Simulation summary

compound; space group; functional; V/N [Å³/atom]
HgNi3O4; Pmmm, #47; r²SCAN+U; 11